Within HSE06, Ba2SrAl2SnSe9 (P-3m1) (remark: doubtful: it includes the strain energy of another functional's geometry) is found to have an E$_{f}$ of -1.0 eV atom⁻¹.